Computed values

With r2SCAN+D3(BJ), we obtain for BiN2F5 (Immm, #71) (+3% biaxial strain in the (100) plane) a volume of 18.0 Å³ per atom.